Calculations on a Ga atom occupying a Si lattice site in AlNaSi (P4/nmm, no. 129) (sublattice concentration 1/8) with DFT-LDA yield a density of states within about 0.4 eV of the Fermi energy of 0.165 states/eV per atom.
Calculations on Ta6Hf2SiGe3 (C2, no. 5) with r2SCAN meta-GGA yield a density of states within about 0.4 eV of the Fermi energy of 0.525 states/eV per atom.
With r2SCAN meta-GGA, we obtain for Na substituting for Ir in fcc Ir (Fm-3m) (1 in 27) a density of states within about 0.4 eV of the Fermi energy of 0.914 states/eV per atom.
With TM, we obtain for SrCo2Al9 (P6/mmm) a density of states within about 0.4 eV of the Fermi energy of 0.195 states/eV per atom.
With r2SCAN meta-GGA, we obtain for LaNiPt3Ga6 (P-6m2) a density of states within about 0.4 eV of the Fermi energy of 0.341 states/eV per atom, a shear modulus (VRH average) of 48.96 GPa, a polycrystalline Young's modulus (Hill) of 131.5 GPa, a stiffness matrix element C11 of 200.8 GPa, a stiffness matrix element C12 of 112.0 GPa and a stiffness matrix element C13 of 111.8 GPa.
With SG4, we obtain for Ca2PdZn2 (C2/m) a density of states within about 0.4 eV of the Fermi energy of 0.530 states/eV per atom.
With SG4, we obtain for HgCu2GeSe2Te2 (Fmm2, no. 42) a density of states within about 0.4 eV of the Fermi energy of 0.169 states/eV per atom.
With BEEF-vdW, we obtain for a neutral Ni vacancy (site 1 of 2) in WNi3 (I4/mmm) (36-atom cell) a density of states within about 0.4 eV of the Fermi energy of 0.713 states/eV per atom.